First-principles data

[AM05] Sc5AsSe4 [#71] (remark: doubtful: it includes the strain energy of another functional's geometry): heat of formation = -1.6 eV atom⁻¹
[DFT (r2SCAN)] CrFe7Al4 [#164]: heat of formation = -0.1 eV atom⁻¹